First-principles data

We ran PBEsol on NbTaP2 (Pmm2, orthorhombic) and found that its volume of the conventional unit cell is 124.2 Å³ and its number of formula units Z is 2.
We ran r2SCAN+U on MoSnLi2O6 (R3, rhombohedral) and found that its volume of the conventional unit cell (hexagonal axes) is 309.9 Å³ and its number of atoms in the cell is 30.
When AlInMgS4 (I-4, tetragonal) is calculated with r2SCAN, the volume of the conventional unit cell (Z = 2) is 337.0 Å³.
When Hf2AlSbN2 (P63/mmc, hexagonal) is calculated with r2SCAN, the volume of the conventional unit cell is 163.4 Å³ and the number of atoms in the cell is 12.
When Hg3SeTe2 (Cm) is calculated with HSE06, the volume of the conventional unit cell (12 atoms) is 401.0 Å³ and the volume per atom is 33.42 Å³.
When BaPbTi2O6 (P4/mmm) is calculated with PBE, the volume of the conventional unit cell is 127.7 Å³ and the number of formula units Z is 1.
We ran r2SCAN on Mo2RuSe4 (P-1, triclinic) and found that its volume of the conventional unit cell is 304.8 Å³, its number of atoms in the cell is 14 and its volume per atom is 21.77 Å³.
We ran PBEsol on Al2Pt2LaMg (P-3m1, trigonal) and found that its volume of the conventional unit cell is 115.9 Å³ and its number of formula units Z is 1.
When ZnBaO2 (P3121, trigonal) is calculated with r2SCAN, the volume of the conventional unit cell (Z = 3) is 201.8 Å³.
We ran LDA on Mg7SeTe6 (R-3m, rhombohedral) and found that its volume of the conventional unit cell (hexagonal axes) is 1051 Å³ and its number of formula units Z is 3.
When GaSrAsO (P63mc, hexagonal) is calculated with r2SCANh, the volume of the conventional unit cell (Z = 2) is 165.0 Å³ and the volume per atom is 20.63 Å³.
When VTiF6 (P4/mcc, tetragonal) is calculated with r2SCAN+rVV10, the volume of the conventional unit cell (16 atoms) is 225.6 Å³.